Calculated properties

Ni0.75Zn0.25CO3 (R-3c), chemically disordered alloy; r²SCAN+U; formation energy from the elements: -1.54 eV per atom
HfZrSnTe6 (P3m1); HSE06 hybrid DFT (remark: doubtful: it includes the strain energy of another functional's geometry); formation energy from the elements: -0.72 eV per atom